Simulation summary

C2H8CdCl3N in P21/c / r²SCAN+rVV10 / conduction-band density-of-states effective mass: 0.94 mₑ / effective density of states in the conduction band at 300 K: 2.3e+19 cm⁻³ / energy difference between the first and second conduction bands: 0.33 eV / effective hole mass: 7.5 mₑ / valence-band density-of-states effective mass: 7.5 mₑ / hole effective density of states (Nv) at 300 K: 5.1e+20 cm⁻³
Li₄Mg₃HgHf₂O₁₀ in C2 / r²SCAN / density: 6.55 g/cm³ / energy relative to the most stable decomposition products: 69 meV/atom / crystal binding energy relative to isolated atoms: 5.32 eV/atom
ThOI₂ in R3m, freestanding sheet, 1 layer thick / r²SCAN+D3(BJ) / cleaving energy: 0.25 J/m^2
La₅SnSb₄ in I4/m, tin-119 Mössbauer spectra / r²SCAN+rVV10 / δ(Sn) relative to CaSnO₃ or SnO₂: 2.11 mm/s / quadrupolar splitting for Sn: -0.40 mm/s / EFG tensor eigenvalue Vzz for Sn: 4.81 ×10²¹ V/m² / asymmetry parameter of the electric field gradient at Sn: 0.00
CrVS₄ in P6̄m2, for T = 600 K / r²SCAN+rVV10 / lattice contribution to the thermal conductivity parallel to a: 32 W/m-K / κL,b: 32 W/m-K / lattice thermal conductivity along the c axis: 1.6 W/m-K
glassy Si₀.₇Mg₀.₃O₀.₅₂N₀.₇₈ / r²SCAN+rVV10 (remark: a learned potential made the glass) / ε∞: 3.42 / zero-frequency dielectric constant: 8.78
Sr2Rh2Sn in C2/c / r²SCAN / density of states at the Fermi level with spin-orbit coupling: 0.45 per eV per atom
ScNiRhIn in F-43m / r²SCAN / reflectance at a wavelength of 450 nm: 42 % / reflectance at a wavelength of 550 nm: 44 % / reflectance at a wavelength of 633 nm: 46 % / reflectance at a wavelength of 650 nm: 46 %
PdCu₂ in I4/mmm / r²SCAN / mean Bader charge on palladium atoms: -0.30 e / mean Bader charge on copper atoms: 0.15 e
Hg3ZnSe2Te2 in R3m, (11-20) surface, 6.6 Å film / r²SCAN / mean nearest-neighbour (NN) spacing: 2.610 Å / slab thickness d between the centres of the outermost atoms: 5.062 Å / shortest interatomic distance d_min: 2.427 Å
Sr₂MnIr₃Ge₄ in P4̄m2 / r²SCAN / absolute value of the nuclear quadrupole coupling constant of manganese: 25.3 MHz / highest ν_NQR(Mn): 7.60 MHz
FePd₉Ag₂ in P4/mmm / HSE / calculated bandgap energy: 0.00 eV